Simulation summary

r²SCAN run on orthorhombic Nb3FeRu2 [Cmmm, #65] finished: distance to the convex hull = 55 meV/atom, atomization energy per atom = 6.28 eV/atom, electronic DOS g(EF) = 0.55 per eV per atom, γ_bare = 7.80 mJ/(mol K²), ρ = 9.61 g/cc
r²SCAN+rVV10 run on kalicinite (potassium acid carbonate) (KHCO3) finished: heat capacity at constant volume (50 K) = 24.0 J/(mol K), heat capacity at constant volume (100 K) = 51.0 J/(mol K), heat capacity at constant volume (200 K) = 71.4 J/(mol K), heat capacity at constant volume (298 K) = 85.2 J/(mol K), heat capacity at constant volume (600 K) = 113.4 J/(mol K), heat capacity at constant volume (1000 K) = 130.8 J/(mol K)
r²SCAN+U run on Li2CrCl4 [C2/m] finished: phonon entropy at 50 K = 21.7 J/(mol K), phonon entropy at 100 K = 73.5 J/(mol K), phonon entropy at 200 K = 163.1 J/(mol K), phonon entropy at 298 K = 225.4 J/(mol K), phonon entropy at 600 K = 342.3 J/(mol K), phonon entropy at 1000 K = 430.5 J/(mol K)
r²SCAN run on tetragonal Ba3Zn2 [P4/mmm, #123] finished: distance to the convex hull = 36 meV/atom, atomization energy per atom = 1.94 eV/atom, electronic DOS g(EF) = 0.84 per eV per atom, γ_bare = 9.90 mJ/(mol K²), ρ = 4.52 g/cc
r²SCAN run on orthorhombic Sc6IrAg5 [Cmmm, #65] finished: distance to the convex hull = 8 meV/atom, atomization energy per atom = 4.22 eV/atom, electronic DOS g(EF) = 0.68 per eV per atom, γ_bare = 19.2 mJ/(mol K²), ρ = 7.17 g/cc, formation energy with SOC = -0.420 eV/atom
r²SCAN run on rhombohedral Ti2BiS [R3m, #160] finished: distance to the convex hull = 107 meV/atom, atomization energy per atom = 4.49 eV/atom, electronic DOS g(EF) = 0.76 per eV per atom, γ_bare = 7.16 mJ/(mol K²), ρ = 7.53 g/cc, formation energy with SOC = -0.822 eV/atom
r²SCAN run on cubic Ba2PtHfO6 [Fm-3m, #225] finished: heat capacity at constant volume (50 K) = 41 J/(mol K), heat capacity at constant volume (100 K) = 102 J/(mol K), heat capacity at constant volume (200 K) = 170 J/(mol K), heat capacity at constant volume (298 K) = 202 J/(mol K), heat capacity at constant volume (600 K) = 235 J/(mol K), heat capacity at constant volume (1000 K) = 244 J/(mol K)
r²SCAN+rVV10 run on melt-quenched amorphous C63Si32H5 (2.841 g/cc) (remark: a learned potential made the glass) finished: phonon entropy Sph (T = 300 K) = 1.002 k_B per atom, zero-point energy per atom = 129 meV/atom